Within GGA-PBE, Ca2AuBi [P2_1/m] is found to have a volume of 29.1 Å³/atom.